According to GGA-PBEsol, Al3Zr2Hf2 in P6/mmm has a conventional cell volume (Z = 1) of 133.3 Å³ and a volume per atom of 19.05 Å³. At the GGA-PBEsol level, orthorhombic As2O5 shows a conventional cell volume (28 atoms) of 345.5 Å³.